First-principles data

orthorhombic LiZr<sub>3</sub> in Pmmn; SCAN (remark: doubtful: it includes the strain energy of another functional's geometry); formation energy from the elements: 0.23 eV per atom
titanite-type MnSi<sub>2</sub>O<sub>5</sub>; r²SCAN+U; formation energy from the elements: -2.79 eV per atom
Ba2CoF6 in Cmce; r²SCAN+U; formation energy from the elements: -3.56 eV per atom
tetragonal W<sub>2</sub>Rh<sub>4</sub>CuNi in P4/nmm; DFT-PBEsol; formation energy from the elements: -0.18 eV per atom
tetragonal SrEuZnN<sub>2</sub> in I4mm; DFT (r2SCAN); formation energy from the elements: -0.79 eV per atom
cubic PdCu<sub>4</sub>As in F-43m; DFT (r2SCAN); formation energy from the elements: 0.09 eV per atom
LaNbS4 in P-1; r²SCAN+rVV10; formation energy from the elements: -1.65 eV per atom
rhombohedral Zn<sub>5</sub>SSe<sub>2</sub>Te<sub>2</sub> in R3m; DFT (LDA) (remark: doubtful: it includes the strain energy of another functional's geometry); formation energy from the elements: -0.32 eV per atom
TlAg2PdBr8 in P2/m; r²SCAN+rVV10; formation energy from the elements: -0.43 eV per atom
Ba4O3 in P-43m; r²SCAN+rVV10; formation energy from the elements: -2.30 eV per atom
tetragonal MgInAlTe<sub>4</sub> in I-4; r²SCAN+rVV10; formation energy from the elements: -0.65 eV per atom
cubic V<sub>3</sub>GaC in Pm-3m; DFT (r2SCAN); formation energy from the elements: -0.37 eV per atom